First-principles data

Nb3B4 (001) on BP (110) / r²SCAN+rVV10 (remark: this method failed a lab check: work of separation) / work of separation 3.49 J/m²
SrIn2P2 (0001) on PbTe (111) / r²SCAN+rVV10 / work of separation 0.78 J/m² / shortest distance across 2.80 Å
Cr (110)/BeAl2O4 (101) / r²SCAN+rVV10 (remark: this method failed a lab check: a work of adhesion's change between two substrates) / work of separation 1.75 J/m² / work of adhesion (at most twice the metal's surface energy) 1.75 J/m² / contact angle 116 degrees
Hf2S (0001) on Cu2ZnSiS4 (110) / r²SCAN+rVV10 (remark: this method failed a lab check: work of separation) / work of separation 2.69 J/m²
MgO (100) on GaAs (110) / r²SCAN+rVV10 / work of separation 0.301 J/m² / shortest distance across 3.05 Å / interface dipole -0.102 eV
Ca4Al6O13 (100) on RuTe2 (100) / r²SCAN+rVV10 / work of separation 0.53 J/m² / shortest distance across 2.15 Å / interface dipole -0.40 eV
F-43m ScNiBi(110) on F-43m ScNiSb(110) / r²SCAN+rVV10 / work of separation 3.24 J/m² / shortest distance across 2.59 Å / interface dipole 0.00 eV
Fm-3m PtIn2(111) on Pm-3m ScPt3(110) / r²SCAN+rVV10 / work of separation 3.31 J/m² / shortest distance across 2.65 Å / contact potential -0.60 eV
F-43m ZnTe(110) on P21/m HfSe3(001) / r²SCAN+rVV10 / work of separation 0.202 J/m² / shortest distance across 3.65 Å / interface dipole 0.0605 eV
NiMnSb (100) on MgRh2O4 (100) / r²SCAN+rVV10 (remark: this method failed a lab check: work of separation) / work of separation 3.39 J/m²
Aea2 Si2CN4(100) on P42/mnm MnF2(110) / r²SCAN+rVV10 / work of separation 0.83 J/m² / shortest distance across 1.64 Å / interface dipole -0.88 eV
Mg (0001) on PtS2 (0001) / r²SCAN+rVV10 (remark: this method failed a lab check: work of separation) / work of separation 0.828 J/m²
P63/mmc NbSe2(0001) on Fm-3m NdTe(100) / r²SCAN+rVV10 / work of separation 1.59 J/m² / shortest distance across 2.78 Å / contact potential 2.66 eV
Ca2V2O7 (001) on rhombohedral MoS2 (0001) / r²SCAN+rVV10 / work of separation 0.36 J/m² / shortest distance across 2.83 Å / interface dipole 0.14 eV
Pt (111) on MgSiN2 (100) / r²SCAN+rVV10 (remark: this method failed a lab check: work of separation) / work of separation 2.35 J/m²
ZrIr3 (100) on HgCdTe2 (001) [zincblende (100)] / r²SCAN+rVV10 (remark: this method failed a lab check: work of separation) / work of separation 2.82 J/m²